Cu2HgSnS4 in Pmn21
functional: r²SCAN
first-neighbor distance r(Cu–S): 2.30 Å
first-neighbor distance r(Sn–S): 2.44 Å
first-neighbor distance r(Hg–S): 2.56 Å

AgSi2BO6 in C2/c
functional: r²SCAN
first-neighbor distance r(B–O): 1.45 Å
first-neighbor distance r(Si–O): 1.61 Å
first-neighbor distance r(Ag–O): 2.21 Å

monoclinic LiBeN in No. 14
functional: r²SCAN
first-neighbor distance r(Be–N): 1.62 Å
first-neighbor distance r(Li–N): 2.07 Å